Simulation summary

rhombohedral CrVF6 (R-3, no. 148)
functional: r2SCAN+U and HSE06
maximum polar-mode LO frequency ωLO: 706 cm⁻¹

monoclinic Y5CuS4 (C2/m, no. 12)
functional: r2SCAN meta-GGA
ratio of absorption cross-section to particle volume for a small sphere suspended in water at wavelengths of 400 to 700 nm: 37 μm²/μm³
ratio of absorption cross-section to particle volume for a small sphere suspended in water at wavelengths of 700 to 1350 nm: 7.6 μm²/μm³

U2N2S (P-3m1)
functional: r2SCAN meta-GGA
color coordinate L*: 56
a* (CIELAB colour): 8
CIELAB b* (+ yellow, − blue): 1
CIELAB chroma: 8

cubic Mg2NiAu (Fm-3m, no. 225)
functional: r2SCAN meta-GGA
remark: without LO-TO splitting
highest phonon wavenumber at q = 0 (without LO–TO splitting): 296 cm⁻¹

monoclinic BaBi2B4O10 (P21/c, no. 14), praseodymium-on-bismuth substitution, 4e Wyckoff site, (x, y, z) = (0.48, 0.18, 0.62)
functional: r2SCAN with HSE06 band edges
remark: further charges may be stable; 4f levels left out
trap level Et − Ev (+/0): 0.82 eV
trap depth Ec − Et (+/0): 3.88 eV

orthorhombic Eu2ZnP2 (Cmc21, no. 36)
functional: r2SCAN meta-GGA
logarithmic volume derivative of the magnetic moment: 0.01
bulk modulus: 54.3 GPa

monoclinic MnPd8Al2 (C2/m, no. 12)
functional: r2SCAN meta-GGA
V/N: 15 Å³/atom

PdAuBi2 (P-3m1), (10-11) surface, ending in half a plane of Pd over Bi
functional: r2SCAN meta-GGA
direction-averaged surface stress (tensile positive): 0.3 N/m

B4 MgSe, neutral selenium vacancy defect
functional: r2SCAN meta-GGA
neutral vacancy formation energy E_f for the highest-electronegativity element: 4.57 eV
vacancy-induced change in total magnetic moment: 0.00 Bohr magnetons

trigonal Sn2TeSe6 (P-31m, no. 162)
functional: PET-OMat-S+D3(BJ) (machine-learned potential)
formation energy from the elements: -0.3 eV per atom

monoclinic In3AsS3 (Cm, no. 8), negative charge carriers (e⁻)
functional: HSE06 + spin-orbit coupling
highest power factor normalised by the relaxation time at 300 K: 1.6 ×10¹⁰ W/(m K² s)
highest power factor normalised by the relaxation time at 600 K: 4.3 ×10¹⁰ W/(m K² s)
highest power factor normalised by the relaxation time at 900 K: 7.8 ×10¹⁰ W/(m K² s)

tetragonal LaCuAlSi2 (I-4m2, no. 119)
functional: r2SCAN meta-GGA
(ρλ)_max (worst transport axis): 22.7 ×10⁻¹⁶ Ω m²

orthorhombic V2MnIr3 (Cmmm, no. 65)
functional: r2SCAN meta-GGA
plasma energy ħω_p: 4.67 eV
r.m.s. Fermi speed: 4.44 ×10⁵ m/s
product of electrical resistivity ρ and carrier mean free path λ: 10.9 ×10⁻¹⁶ Ω m²
smallest intraband plasma frequency: 3.63 eV
ωp,max: 5.30 eV
product of resistivity and electron mean free path along the most favourable axis: 8.58 ×10⁻¹⁶ Ω m²

monoclinic Bi3ScSe6 (P21/m, no. 11)
functional: r2SCAN + spin-orbit coupling
remark: The undoped crystal's own electrons and holes change the coefficient by 10 μV/K or more up to 10¹⁹ per cm³ at 600 K and up to 10²⁰ at 900 K, and the second set's often at heavier doping and lower temperature too. Those values, of which some even have their sign reversed, hang on the gap, and on giving electrons and holes the same relaxation time. r2SCAN usually makes a gap too narrow. HSE06 gives these bands a gap of 0.56 eV
undoped electrical conductivity over relaxation time at 300 K: 0.0014 ×10¹⁸ per Ω m s
undoped electrical conductivity over relaxation time at 600 K: 0.13 ×10¹⁸ per Ω m s
undoped electrical conductivity over relaxation time at 900 K: 0.68 ×10¹⁸ per Ω m s

hexagonal NaSnP (P63mc, no. 186), T = 300 K
functional: r2SCAN+rVV10
phonon frequency below which 50% of the heat is carried for a grain size of 100 nm: 65 cm⁻¹
phonon frequency below which 90% of the heat is carried for a grain size of 100 nm: 91 cm⁻¹

monoclinic CoSbP (P21/c, no. 14), p-type transport
functional: HSE06 + spin-orbit coupling
Seebeck coefficient (1e+18 cm⁻³ doping, 600 K): 166 uV/K
Seebeck coefficient (1e+19 cm⁻³ doping, 600 K): 285 uV/K
Seebeck coefficient (1e+20 cm⁻³ doping, 600 K): 160 uV/K
Seebeck coefficient (1e+21 cm⁻³ doping, 600 K): 70 uV/K

MgO2H2(0001)/Si2N2O(110) interface
functional: r2SCAN+rVV10
separation work: 2.15 J m-2
closest atomic contact across the interface: 1.01 Å
interface dipole barrier: -3.01 eV

triclinic C24H24MnN2O8 (P-1, no. 2)
functional: r2SCAN+rVV10
formation energy from the elements: -0.4 eV per atom

beta-GeS2, sulfur on the germanium site, 4e Wyckoff site, (x, y, z) = (0.34, 0.5, 0.7)
functional: r2SCAN+rVV10 with HSE06 band edges
remark: further charges may be stable
trap level Et − Ev (+/0): 1.10 eV
trap depth Ec − Et (+/0): 2.36 eV
trap level Et − Ev (0/2−): 2.34 eV
trap depth Ec − Et (0/2−): 1.13 eV

monoclinic YCu2ScTe4 (P2/m, no. 10)
functional: HSE06 hybrid DFT
V/N: 28 Å³/atom

tetragonal Ca2ScMgO (P4/mmm, no. 123)
functional: r2SCAN meta-GGA
reflectance (λ = 450 nm): 36 %
reflectance (λ = 550 nm): 43 %
reflectance (λ = 633 nm): 44 %
reflectance (λ = 650 nm): 45 %

monoclinic BiInS (C2/m, no. 12)
functional: r2SCAN+rVV10 shifted to the HSE06 gap
long-wavelength refractive index: 3.26
electronic dielectric constant: 10.6
refractive index at 589 nm: 3.78
birefringence Δn at long wavelengths: 0.307
double refraction for 589 nm light: 0.390
E_onset (direct absorption, α = 1/μm): 1.03 eV

a-Si22C40H38 (1.772 g/cm3)
functional: r2SCAN+rVV10
remark: a learned potential made the glass; this method failed its lab check; its conductivities tend to be low
Allen-Feldman thermal conductivity at 600 K: 0.710 W/mK

monoclinic Cr3(PO4)2 (P21/c, no. 14), neutral chromium vacancy defect, Wyckoff position 2a at (0, 0, 0), Cr-rich limit
functional: r2SCAN+U
total moment difference (final − initial): 2 Bohr magnetons

monoclinic K2PbIn2O6 (C2/m, no. 12)
functional: r2SCAN meta-GGA
nearest-neighbour Pb–O distance: 2.19 Å
nearest-neighbour In–O distance: 2.20 Å
nearest-neighbour K–O distance: 2.74 Å

trigonal Li6Mg7Ni12Ta2O27 (P-3m1, no. 164), temperature: 300, mass of: Ta, mass: 58.7
functional: Boltzmann equation in r2SCAN+U, with Ta's mass set to 58.7
r2SCAN+U BTE mode-averaged phonon linewidth normalized by frequency at 300 K with mass substitution on one element: 1.44 %
4ph share of the total scattering rate of heat-carrying phonons at 300 K (r2SCAN+U phonon BTE, mass substitution on one element): 3.3 %
κ-weighted median phonon MFP at 300 K with mass substitution on one element (Boltzmann transport, r2SCAN with Hubbard U): 63.5 nm

cubic Sm3Au3Bi4 (I-43d, no. 220), tin-on-bismuth substitution
functional: r2SCAN+rVV10 with HSE06 band edges
remark: 4f levels left out
trap level Et − Ev (0/−): 0.08 eV
trap depth Ec − Et (0/−): 0.69 eV

MgSn (C2/m)
functional: r2SCAN meta-GGA
DOS(EF): 0.37 per eV per atom

rhombohedral La3Ni8Rh (R-3m, no. 166)
functional: r2SCAN + spin-orbit coupling
magnetic polarization J (spin only): 0.11 T

SrY2Ni4Ga2 (C2/m)
functional: r2SCAN meta-GGA
electric field gradient (EFG) Vzz at gallium nuclei: 9.48 ×10²¹ V/m²
Ga quadrupolar asymmetry parameter ηQ: 0.27
Ga quadrupolar coupling constant CQ (absolute value): 39.2 MHz
maximum gallium nuclear quadrupole resonance (NQR) frequency: 19.8 MHz

orthorhombic GeV2O4F2 (Pnma, no. 62)
functional: r2SCAN+U
1D u_rms(Ge) at 298 K: 0.060 Å
1D u_rms(V) at 298 K: 0.064 Å
1D u_rms(O) at 298 K: 0.076 Å
1D u_rms(F) at 298 K: 0.099 Å

BaFe2N2 (Ibam)
functional: r2SCAN meta-GGA
computed energy gap: 0.6 eV